Sr2MgPt4Zn3 (P-4m2, no. 115) by r2SCAN meta-GGA => platinum 5d occupation number per atom 9.4, occupied Pt 5d band center relative to the Fermi level -3.11 eV, zinc 3d occupation number per atom 10, occupied Zn 3d band center relative to the Fermi level -7.26 eV
NaLiPu2Se4 (Cmcm) by r2SCAN+rVV10 => average volume per atom 26.1 A^3/atom
KSn30MoSe32 (P1) by r2SCAN+rVV10 => formation enthalpy -0.48 eV atom⁻¹
K4Mg2PbSn (Amm2, no. 38) by r2SCAN shifted to the HSE06 gap => refractive index along the a axis at 589 nm 3.18, refractive index along the b axis at 589 nm 1.97, c-axis refractive index at 589 nm 2.87
Bi6Sb4SeS (C2/m) by r2SCAN meta-GGA => formation enthalpy -0.01 eV atom⁻¹
monoclinic WO3 (P21/c, no. 14), (010) face, terminated by half a plane of O over half a plane of O and W2O3, from the bulk band edges by r2SCAN meta-GGA => E_vac − E_CBM 6.21 eV; vs experiment: WO3 (P21/c): surface electron affinity 6.4 eV
Ge4Sb2S7 (R-3m, no. 166), uniaxially strained by -1% along [1-100] by r2SCAN+rVV10 => strain averaged over the two transverse directions 0.289 %
AgCu2F6 (P21/c, no. 14) by r2SCAN meta-GGA => energy above hull (E_hull) 15 meV/atom, cohesive energy (E_coh) 3.43 eV atom⁻¹, calculated density 5.11 g/cc
CsKS (Pnma), on the lattice of RbKS by HSE06 hybrid DFT => calculated band-gap energy 3.73 eV
ZrFeZn (Imma) by r2SCAN meta-GGA => bare intraband plasma frequency ħω_p 3.88 eV, lowest of the three principal unscreened plasma energies 3.49 eV, lowest plasmon energy 15.71 eV, LSPR quality factor −ε′/ε″ (λ = 633 nm) 0.04, absorptance averaged over the solar spectrum in the opaque limit 41 %, visible transmittance T_vis at a film thickness of 10 nm 24 %
CuMg2InS4 (I-42m, no. 121) by r2SCAN meta-GGA => hole effective mass in the Fröhlich model 2.1 m_0, m_e* (Fröhlich model) 0.23 m_0
α-HfSb2, (010) face, thickness t = 3.7 Å by SG4 (remark: doubtful) => density of electronic states g(E) within roughly 0.2 eV on either side of the Fermi level 1.021 states/eV per atom